First-principles data

trigonal PbHgTe2 (#156)
functional: PBEsol
unit cell volume: 159.2 Å³
number of atoms in the cell: 4
volume per atom: 39.80 Å³

rhombohedral CdZnSe2 (#160)
functional: PBE
unit cell volume (hexagonal axes): 318.8 Å³
number of formula units Z: 3

orthorhombic ScSCl (#59)
functional: rVV10
unit cell volume (Z = 2): 139.2 Å³

PmSnSbO6 (P-31c)
functional: r²SCAN
unit cell volume (18 atoms): 247.3 Å³

orthorhombic PdS2 (Pbca)
functional: r2SCAN+rVV10
unit cell volume: 229.0 Å³
number of formula units Z: 4

hexagonal NaLiSe2 (#194)
functional: PET-OMAD-S+D3(BJ) (machine-learned potential)
unit cell volume (8 atoms): 161.5 Å³

MnPO4 (C2/c)
functional: r2SCAN+U
unit cell volume: 264.5 Å³
number of formula units Z: 4
volume per atom: 11.02 Å³

Zn2SnSe4 (I-4)
functional: r²SCAN
unit cell volume (14 atoms): 359.2 Å³

tetragonal Tl2HgSnTe4 (#121)
functional: PET-OMAD-S (machine-learned potential)
unit cell volume: 497.4 Å³
number of formula units Z: 2

monoclinic Sc3VN4 (#13)
functional: PBEsol
unit cell volume: 165.8 Å³
number of atoms in the cell: 16

orthorhombic NiSi (#65)
functional: PBEsol
unit cell volume: 44.22 Å³
number of atoms in the cell: 4

C15 HfNi2 (Fd-3m)
functional: r²SCAN
unit cell volume (24 atoms): 323.5 Å³

cubic Nb2VMo (#216)
functional: LDA
unit cell volume: 246.1 Å³
number of formula units Z: 4
volume per atom: 15.38 Å³

monoclinic Cd2SSe (#8)
functional: PET-OMat-S (machine-learned potential)
unit cell volume: 447.9 Å³
number of formula units Z: 4

orthorhombic FeNiPd7 (#42)
functional: HSE06
unit cell volume: 520.0 Å³
number of formula units Z: 4

trigonal Zr2PdMn3Al2 (#156)
functional: PBEsol
unit cell volume: 128.0 Å³
number of atoms in the cell: 8
volume per atom: 16.00 Å³